First-principles data

Task: estimate the DFT (r2SCAN) result for Nb3Mo2Ir (Cmmm, No. 65).
Answer: volume of the unit cell 197.6 Å³ and number of atoms in the cell 12

Task: estimate the r2SCAN+rVV10 result for Ti2O3F2 (Cmmm).
Answer: volume of the unit cell 177.0 Å³ and number of atoms in the cell 14

Task: estimate the DFT (r2SCAN) result for Ba3MgSi2O8 (Fd-3, No. 203).
Answer: volume of the unit cell 3748 Å³ and number of formula units Z 16

Q: What does rev-vdW-DF2 give for tetrachlorodiphosphine (P-1, No. 2)?
A: The volume of the unit cell (6 atoms) is 163.3 Å³ and the volume per atom is 27.22 Å³.

Q: What does PET-OMat-S (machine-learned potential) give for Ga2Al3As4Sb (R3m, No. 160)?
A: The volume of the unit cell (hexagonal axes) is 748.3 Å³ and the number of formula units Z is 3.

Task: estimate the DFT (r2SCAN) result for W2MoPt (P4/mmm, No. 123).
Answer: volume of the unit cell (4 atoms) 62.29 Å³ and volume per atom 15.57 Å³

Q: What does MS-PBEl give for LaIr2SiAs (I4mm, No. 107)?
A: The volume of the unit cell (10 atoms) is 177.3 Å³ and the volume per atom is 17.73 Å³.

Q: What does DFT (r2SCAN) give for InAl4PSb4 (R3m, No. 160)?
A: The volume of the unit cell (hexagonal axes) is 858.7 Å³ and the number of formula units Z is 3.

Task: estimate the DFT (r2SCAN) result for CsVN2 (Fd-3m, No. 227).
Answer: volume of the unit cell (Z = 8) 575.0 Å³ and volume per atom 17.97 Å³

Task: estimate the DFT-PBEsol result for MgTe2 (Pnnm).
Answer: volume of the unit cell 177.7 Å³ and number of formula units Z 2

Task: estimate the PET-OMat-S (machine-learned potential) result for Sr3SSe2 (Immm, No. 71).
Answer: volume of the unit cell (12 atoms) 361.7 Å³

Q: What does DFT-PBEsol give for rock-salt lanthanum monoantimonide (Fm-3m, No. 225)?
A: The volume of the unit cell is 268.2 Å³, the number of atoms in the cell is 8 and the volume per atom is 33.52 Å³.

Task: estimate the r2SCAN+rVV10 result for CsRbOsO4 (I-4, No. 82).
Answer: volume of the unit cell (14 atoms) 362.2 Å³

Q: What does MACE-MPA-0 (machine-learned potential) give for zinc metasilicate (C2/m, No. 12)?
A: The volume of the unit cell (Z = 4) is 194.1 Å³.

Task: estimate the DFT-PBEsol result for LiCdInTe3 (P1).
Answer: volume of the unit cell (6 atoms) 197.2 Å³

Task: estimate the optB86b-vdW result for ZrOSe (P4/nmm, No. 129).
Answer: volume of the unit cell (Z = 2) 89.52 Å³ and volume per atom 14.92 Å³

Task: estimate the DFT (r2SCAN) result for infinite-layer SrCuO2 (P4/mmm, No. 123).
Answer: volume of the unit cell 52.64 Å³ and number of formula units Z 1

Q: What does hybrid DFT (HSE06) give for ScPtC2 (P4/nmm, No. 129)?
A: The volume of the unit cell (Z = 2) is 97.74 Å³.

Task: estimate the DFT-PBEsol result for Mo2Ge3 (I4/mmm, No. 139).
Answer: volume of the unit cell (Z = 2) 148.7 Å³

Q: What does vdW-DF give for Ti2PtAuIn2 (P-6m2, No. 187)?
A: The volume of the unit cell (6 atoms) is 115.9 Å³.

Task: estimate the DFT-PBEsol result for C7Sn (P3m1, No. 156).
Answer: volume of the unit cell 62.46 Å³ and number of atoms in the cell 8

Task: estimate the DFT (r2SCAN) result for K2PtF6 (P-3m1).
Answer: volume of the unit cell (Z = 1) 131.4 Å³ and volume per atom 14.59 Å³

Task: estimate the DFT-PBEsol result for CdZnSeTe (R3m, No. 160).
Answer: volume of the unit cell (hexagonal axes) 342.1 Å³ and number of formula units Z 3

Q: What does DFT (r2SCAN) give for ordered In0.75Al0.25Sn (Cmmm, No. 65)?
A: The volume of the unit cell (16 atoms) is 413.4 Å³.

Q: What does DFT (r2SCAN) give for scandium monosilicate (I41/amd, No. 141)?
A: The volume of the unit cell is 399.3 Å³ and the number of formula units Z is 4.

Task: estimate the DFT (r2SCAN) result for Tl2ReO6 (P42/mnm, No. 136).
Answer: volume of the unit cell 241.2 Å³ and number of atoms in the cell 18

Q: What does DFT-PBEsol give for BaAg2SiSe2Te2 (Fmm2, No. 42)?
A: The volume of the unit cell is 893.3 Å³ and the number of formula units Z is 4.

Q: What does HSEsol give for NaY2InS4 (P2/m, No. 10)?
A: The volume of the unit cell is 190.7 Å³ and the number of formula units Z is 1.

Task: estimate the r2SCANh result for YMoN3 (Cc, No. 9).
Answer: volume of the unit cell (Z = 4) 389.4 Å³

Q: What does DFT (r2SCAN) give for KLi2H3S3 (Cm, No. 8)?
A: The volume of the unit cell is 335.3 Å³, the number of formula units Z is 2 and the volume per atom is 18.63 Å³.

Task: estimate the DFT-PBEsol result for In2Bi (P-6m2, No. 187).
Answer: volume of the unit cell (Z = 1) 83.39 Å³ and volume per atom 27.80 Å³

Task: estimate the DFT-PBEsol result for Pd3Cd (Pm-3m, No. 221).
Answer: volume of the unit cell 61.97 Å³ and number of atoms in the cell 4